Calculated properties

compound  case  method  remark  (+4/+3) defect level above the top of the valence band [eV]  (+4/+3) defect level below the bottom of the conduction band [eV]  (+3/+2) defect level above the top of the valence band [eV]  (+3/+2) defect level below the bottom of the conduction band [eV]  (+2/+1) defect level above the top of the valence band [eV]  (+2/+1) defect level below the bottom of the conduction band [eV]
amorphous ZrO2  interstitial C, mean over sites  HSE06  this method failed its lab check; a learned potential made the glass  3.62  1.59  2.27  2.94  3.85  1.36